First-principles data

Within r2SCAN, the cesium zinc scandium fluoride CsZnScF6 in Imma is found to have a V/N of 16.7 Å³/atom.
A silicon dopant on a gallium site in yttrium silver gallium sulfide YAg2GaS4 in P1 (1a site at (0.97, 0.58, 0.57)) was studied in HSE06, where its trap level Et − Ev (+1/−1) equals 1.30 eV and its trap depth Ec − Et (+1/−1) equals 0.45 eV.